Simulation summary

GeSn5N8 (Pm, monoclinic) by PET-OMat-S (machine-learned potential) → unit cell volume 226.0 Å³, number of formula units Z 1
Hf3RhCo2Al3 (P-62m, hexagonal) by r2SCAN-L → unit cell volume 141.8 Å³, number of formula units Z 1, volume per atom 15.76 Å³
Tl2TiTeO6 (R3, rhombohedral) by r2SCAN+rVV10 → cell volume (hexagonal axes, 30 atoms) 498.0 Å³
V4TiC4 (I4/m, tetragonal) by PET-OMAD-S (machine-learned potential) → volume of the conventional unit cell 177.4 Å³, number of formula units Z 2, volume per atom 9.856 Å³
Sc2Sn2O7 (Fd-3m, cubic) by DFT (r2SCAN) → unit cell volume 1040 Å³, number of atoms in the cell 88, volume per atom 11.81 Å³
RbK5I6 (C2/m, monoclinic) by r2SCAN+rVV10 → cell volume 1054 Å³, number of atoms in the cell 24, volume per atom 43.92 Å³
NaFePb2O6 (R3, rhombohedral) by optPBE-vdW (remark: doubtful) → cell volume (hexagonal axes, 30 atoms) 394.3 Å³
Mg16Co15InGe16 (I-42m, tetragonal) by DFT (r2SCAN) → unit-cell volume 1502 Å³, number of atoms in the cell 96, volume per atom 15.65 Å³
In3Al2AsSb4 (R3m, rhombohedral) by vdW-DF2 → unit cell volume (hexagonal axes, 30 atoms) 1057 Å³
SnSiC (Imm2, orthorhombic) by PET-OMat-S (machine-learned potential) → conventional cell volume 209.8 Å³, number of atoms in the cell 12, volume per atom 17.48 Å³
fluorite-type MgF2 by DFT (r2SCAN) → unit cell volume (Z = 4) 119.3 Å³
Fe3Co2Cu7 (P-4m2) by DFT-PBEsol → unit cell volume 135.8 Å³, number of formula units Z 1, volume per atom 11.31 Å³
Pb2PtI6 (P21/c) by r2SCAN+rVV10 → conventional cell volume (18 atoms) 694.8 Å³, volume per atom 38.60 Å³
NaSr2IO6 (P2_1/c, monoclinic) by DFT (r2SCAN) → unit cell volume (20 atoms) 270.6 Å³, volume per atom 13.53 Å³
ZnIn2GeN4 (Pmn2_1, orthorhombic) by DFT (r2SCAN) → conventional cell volume (Z = 2) 214.4 Å³
β-Zr by DFT (r2SCAN) → cell volume 45.94 Å³, number of atoms in the cell 2, volume per atom 22.97 Å³
Ge2As2Te5 (Cm, monoclinic) by r2SCAN+rVV10 → conventional cell volume (18 atoms) 496.1 Å³
LiAl2 (Fm-3m, cubic) by PET-OMat-S (machine-learned potential) → unit-cell volume (12 atoms) 211.6 Å³
In4SeS7 (Cm) by DFT (LDA) → cell volume (24 atoms) 524.7 Å³
TiGe3 (Cmcm, orthorhombic) by PET-MAD-S 1.6 (machine-learned potential) → volume of the unit cell 267.4 Å³, number of formula units Z 4
SnMo3S2Se6 (P3m1, trigonal) by HSE06+D3(BJ) → cell volume 231.7 Å³, number of atoms in the cell 12
NiAuPb4 (I422, tetragonal) by DFT-PBEsol → cell volume V (12 atoms) 280.5 Å³, volume per atom 23.38 Å³
Sc2Ni2Pb (Immm, orthorhombic) by r2SCAN+rVV10 → unit cell volume 174.1 Å³, number of atoms in the cell 10, volume per atom 17.41 Å³
Ta3P5 (Cmcm, orthorhombic) by PET-OMat-S (machine-learned potential) (remark: doubtful: this method may have relaxed the cell to another structure than the given one) → unit cell volume 612.2 Å³, number of formula units Z 4
SrCu2Se2 (I4/mmm, tetragonal) by optPBE-vdW → unit cell volume (10 atoms) 208.5 Å³
SrGeV2O8 (P-3, trigonal) by PET-MAD-S 1.6+D3(BJ) (machine-learned potential) → volume of the conventional unit cell (Z = 1) 159.8 Å³
Sb2O5 (C2/c, monoclinic) by DFT (r2SCAN) → unit cell volume 322.8 Å³, number of formula units Z 4
LiBa3RuMoO9 (P-3m1, trigonal) by r2SCAN+U+rVV10 → cell volume (30 atoms) 411.3 Å³
C12H10Se2 (P21/c) by r2SCAN+D4 → unit cell volume 562.3 Å³, number of formula units Z 2, volume per atom 11.71 Å³
B4P2AsSb (Cm, monoclinic) by PET-MAD-S 1.6 (machine-learned potential) → cell volume V 218.5 Å³, number of atoms in the cell 16
Rb2AgScBr6 (Fm-3m) by DFT (r2SCAN) → cell volume 1303 Å³, number of atoms in the cell 40, volume per atom 32.58 Å³
Ca2Lu3P4 (R-3m, rhombohedral) by r2SCAN+rVV10 → cell volume V (hexagonal axes, 27 atoms) 667.2 Å³